Within r²SCAN, Mg3InAl [Pnma] is found to have an average QTAIM atomic volume of Mg of 8.7 Å^3, an average QTAIM atomic volume of In of 46.0 Å^3 and an average QTAIM atomic volume of Al of 32.7 Å^3.
Within r²SCAN, Y2InAlC [P4/mmm] is found to have an average QTAIM atomic volume of Y of 16.2 Å^3, an average QTAIM atomic volume of In of 35.9 Å^3, an average QTAIM atomic volume of Al of 12.4 Å^3 and an average QTAIM atomic volume of C of 20.8 Å^3.
HfIrZn [Cmcm] was studied in r²SCAN, where its average QTAIM atomic volume of Hf equals 13.4 Å^3, its average QTAIM atomic volume of Ir equals 23.8 Å^3 and its average QTAIM atomic volume of Zn equals 13.0 Å^3.
Y2HgI6 [P-31m, trigonal] was studied in r2SCAN+rVV10, where its average QTAIM atomic volume of Y equals 15.8 Å^3, its average QTAIM atomic volume of Hg equals 43.6 Å^3 and its average QTAIM atomic volume of I equals 51.4 Å^3.
Within r2SCAN+U, Mo2O2(PO4)(P2O7) [Cc, monoclinic] is found to have an average QTAIM atomic volume of Mo of 9.3 Å^3, an average QTAIM atomic volume of P of 2.8 Å^3 and an average QTAIM atomic volume of O of 16.2 Å^3.
Within r2SCAN+rVV10, C20H20F6O4PS8 [P-1, triclinic] is found to have an average QTAIM atomic volume of C of 8.9 Å^3, an average QTAIM atomic volume of H of 6.1 Å^3, an average QTAIM atomic volume of P of 2.2 Å^3, an average QTAIM atomic volume of O of 13.9 Å^3, an average QTAIM atomic volume of S of 23.1 Å^3 and an average QTAIM atomic volume of F of 14.3 Å^3.
Within r²SCAN, Zn3OF4 [Cc, monoclinic] is found to have an average QTAIM atomic volume of Zn of 9.3 Å^3, an average QTAIM atomic volume of O of 14.9 Å^3 and an average QTAIM atomic volume of F of 12.5 Å^3.
FeTa2O6 [P42/mnm] was studied in r2SCAN+U, where its average QTAIM atomic volume of Fe equals 9.5 Å^3, its average QTAIM atomic volume of Ta equals 9.0 Å^3 and its average QTAIM atomic volume of O equals 12.9 Å^3.